Simulation summary

- Mn2YCaO6 (Pmc21): r²SCAN+U field gradient Vzz (Mn) -0.39 ×10²¹ V/m², field gradient's asymmetry (Mn) 0.33, quadrupole coupling size (Mn) 3.10 MHz, highest NQR line (Mn) 0.911 MHz
- TaMgSr2O6 (Fm-3m): r2SCAN field gradient Vzz (Sr) 0.00 ×10²¹ V/m², field gradient Vzz (Mg) 0.00 ×10²¹ V/m², field gradient Vzz (Ta) 0.00 ×10²¹ V/m², field gradient Vzz (O) -3.35 ×10²¹ V/m², field gradient's asymmetry (O) 0.00, quadrupole coupling size (O) 2.07 MHz
- AgNb14O36 (Immm): r2SCAN field gradient Vzz (Ag) 4.52 ×10²¹ V/m², field gradient's asymmetry (Ag) 0.30
- PdMgCa2 (P4/mmm): r2SCAN field gradient Vzz (Ca) 0.51 ×10²¹ V/m², field gradient's asymmetry (Ca) 0.00, quadrupole coupling size (Ca) 0.502 MHz, highest NQR line (Ca) 0.108 MHz, field gradient Vzz (Mg) 0.02 ×10²¹ V/m², field gradient Vzz (Pd) -2.37 ×10²¹ V/m²
- Mg2IrAu (I4/mmm): r2SCAN field gradient Vzz (Mg) -0.53 ×10²¹ V/m², field gradient's asymmetry (Mg) 0.00, quadrupole coupling size (Mg) 2.54 MHz, highest NQR line (Mg) 0.762 MHz
- CoCaKH6 (F-43m): r2SCAN field gradient Vzz (K) 0.00 ×10²¹ V/m², field gradient Vzz (Ca) 0.00 ×10²¹ V/m², field gradient Vzz (Co) 0.00 ×10²¹ V/m², field gradient Vzz (H) 0.98 ×10²¹ V/m², field gradient's asymmetry (H) 0.04, quadrupole coupling size (H) 0.067 MHz
- AuNi4La2P3 (P-4m2): r2SCAN field gradient Vzz (La) 1.05 ×10²¹ V/m², field gradient's asymmetry (La) 0.25, quadrupole coupling size (La) 5.22 MHz, highest NQR line (La) 1.11 MHz
- Pd2GeAs (Pmc21): r2SCAN field gradient Vzz (Ge) -6.99 ×10²¹ V/m², field gradient's asymmetry (Ge) 0.92, quadrupole coupling size (Ge) 33.2 MHz, highest NQR line (Ge) 5.13 MHz, field gradient Vzz (As) 6.54 ×10²¹ V/m², field gradient's asymmetry (As) 0.93
- WC-type VN (P-6m2): r2SCAN field gradient Vzz (V) -0.78 ×10²¹ V/m², field gradient's asymmetry (V) 0.00, quadrupole coupling size (V) 0.978 MHz, highest NQR line (V) 0.210 MHz, field gradient Vzz (N) -0.14 ×10²¹ V/m², field gradient's asymmetry (N) 0.00
- AgCu2Pd5 (I4/mmm): r2SCAN field gradient Vzz (Cu) 0.58 ×10²¹ V/m², field gradient's asymmetry (Cu) 0.96, quadrupole coupling size (Cu) 3.08 MHz, highest NQR line (Cu) 1.76 MHz, field gradient Vzz (Ag) -2.64 ×10²¹ V/m², field gradient's asymmetry (Ag) 0.00
- Ga2Pd4MgY (P4/mmm): r2SCAN field gradient Vzz (Pd) -2.41 ×10²¹ V/m², field gradient's asymmetry (Pd) 0.90, quadrupole coupling size (Pd) 38.4 MHz, highest NQR line (Pd) 10.3 MHz
- GaCuF6 (C2/m): r²SCAN+rVV10 field gradient Vzz (Cu) -1.08 ×10²¹ V/m², field gradient's asymmetry (Cu) 0.24, quadrupole coupling size (Cu) 5.76 MHz, highest NQR line (Cu) 2.91 MHz, field gradient Vzz (Ga) -3.43 ×10²¹ V/m², field gradient's asymmetry (Ga) 0.49
- Hf2MgN3 (Pnma): r2SCAN field gradient Vzz (Mg) -0.32 ×10²¹ V/m², field gradient's asymmetry (Mg) 0.70, quadrupole coupling size (Mg) 1.54 MHz, highest NQR line (Mg) 0.430 MHz
- NaPaS3 (R-3): r²SCAN+rVV10 field gradient Vzz (Na) 0.27 ×10²¹ V/m², field gradient's asymmetry (Na) 0.00, quadrupole coupling size (Na) 0.669 MHz, highest NQR line (Na) 0.334 MHz, field gradient Vzz (Pa) 5.10 ×10²¹ V/m², field gradient's asymmetry (Pa) 0.00
- PtRuTa2 (P4/mmm): r2SCAN field gradient Vzz (Ta) 2.66 ×10²¹ V/m², field gradient's asymmetry (Ta) 0.30, quadrupole coupling size (Ta) 204 MHz, highest NQR line (Ta) 43.4 MHz, field gradient Vzz (Ru) 0.80 ×10²¹ V/m², field gradient's asymmetry (Ru) 0.00
- Cr2TlKO8 (P-3): r2SCAN field gradient Vzz (K) -0.22 ×10²¹ V/m², field gradient's asymmetry (K) 0.00, quadrupole coupling size (K) 0.320 MHz, highest NQR line (K) 0.160 MHz, field gradient Vzz (Tl) -8.39 ×10²¹ V/m², field gradient's asymmetry (Tl) 0.00